First-principles data

Q: What does r2SCAN meta-GGA give for IrCdF₆ (space group R3̄)?
A: The net magnetic moment is 1.00 μB per formula unit.

Q: What does r²SCAN+rVV10 give for Li3ScBr6 (space group C2)?
A: The net magnetic moment is 0.00 μB per formula unit.

Task: estimate the PBE0 result for calcium orthogermanate (space group Pnma).
Answer: net magnetic moment 0.00 μB per formula unit

Q: What does HISS give for Ni₅Ru (space group Pmmn)?
A: The net magnetic moment is 6.23 μB per formula unit.

Task: estimate the DFT (PBE) result for uranium oxytelluride (space group P4/nmm).
Answer: net magnetic moment 2.00 μB per formula unit

Q: What does r²SCAN+rVV10 give for yttrium platinum antimonide (space group F4̄3m)?
A: The net magnetic moment is 0.00 μB per formula unit.

Task: estimate the HSE06 hybrid DFT result for Ga₂ZnGeAs₄ (space group I4̄2m).
Answer: net magnetic moment 0.00 μB per formula unit

Task: estimate the r²SCAN+U+rVV10 result for MnV2Cl6 (space group C2/m).
Answer: net magnetic moment 0.00 μB per formula unit

Q: What does RPBE give for In₃TiO₆ (space group R3) (remark: another spin order may be lower)?
A: The net magnetic moment is 0.54 μB per formula unit.

Task: estimate the r²SCAN+rVV10 result for AgIF₄ (space group I4/mcm).
Answer: net magnetic moment 0.00 μB per formula unit

Q: What does DFT (PBE) give for Tc₂USb (space group Fm3̄m)?
A: The net magnetic moment is 1.22 μB per formula unit.

Q: What does r²SCAN+rVV10 give for Cs2NaInCl6 (space group Fm-3m)?
A: The net magnetic moment is 0.00 μB per formula unit.

Q: What does r2SCAN meta-GGA give for calcium cyanamide (space group R3̄m)?
A: The net magnetic moment is 0.00 μB per formula unit.

Task: estimate the r2SCAN meta-GGA result for KSbP₂S₆ (space group Pc).
Answer: net magnetic moment 0.00 μB per formula unit

Task: estimate the r²SCAN+rVV10 result for RuTeS (space group R3̄).
Answer: net magnetic moment 0.00 μB per formula unit

Task: estimate the r2SCAN meta-GGA result for IrMnTi (space group Imma).
Answer: net magnetic moment 0.01 μB per formula unit